Calculated properties

Compound, Space group, Case, Functional, Remark, Result, expt.
KNiRuBr6, P312, -, r2SCAN+U+rVV10, -, formation energy -0.80 eV per atom, -
ZrMo2O8, P-3m1, -, HSE06+BSE, -, lowest direct exciton binding energy 1.238 eV; photon energy of the first optically allowed exciton resonance 3.506 eV; index of refraction at 589 nm (excitons included) 2.144, -
Zr5CAs3, P63/mcm, -, r2SCAN meta-GGA, -, "ε″ (interband, 3 eV) 15; ε″ (interband, 5 eV) 11", -
KTlBeBr4, P21/m, -, r2SCAN+rVV10, -, effective mass of electrons 1.90 mₑ, -
CuGa2AsTe2, I-4m2, -, r2SCAN+rVV10, -, net spin moment 0.00 μB/atom, -
RbTaCl6, R-3m, -, DFT-LDA, doubtful: it includes the strain energy of another functional's geometry, formation energy -1.72 eV per atom, "RbTaCl6 (phase not stated): formation enthalpy = -1363.9 kJ/mol (single crystal, 298 K)"
Cu3Ge, I4/mmm, -, r2SCAN meta-GGA, -, formation energy 0.04 eV per atom, -
Ca2Rh3Ge, R-3m, -, r2SCAN meta-GGA, -, ε1 at 633 nm -7.0; imaginary part of the dielectric function at 633 nm 22, -
La2W2O9, P-1, "substitutional Nb impurity at the W site (Nb_{W}), on the 2i (0.34, 0.35, 0.8) site", HSE06 hybrid DFT, -, trap level Et − Ev (+/0) 0.77 eV; trap depth Ec − Et (+/0) 3.72 eV; trap level Et − Ev (0/−) 0.92 eV; trap depth Ec − Et (0/−) 3.56 eV, -
Ta4Nb3W, P4/mmm, uniaxially strained by +1.6% along [100], DFT (PBEsol), -, volume 17.4 Å3/atom, -
SrO2, I4/mmm, -, MS2, -, net spin moment 0.00 μB/atom, -
CaMg2Al6O12, P-6, -, HSE06 hybrid DFT, -, computed VBM–CBM gap 5.13 eV, -